[r2SCAN+rVV10] I4/mmm Na2HgO2(001) on Pnma Rb2ZnCl4(001), fit 2: ideal work of separation (W_sep) = 0.266 J/m², minimum distance across the interface d_min = 2.82 Å, interface dipole potential step ΔV = -0.0871 eV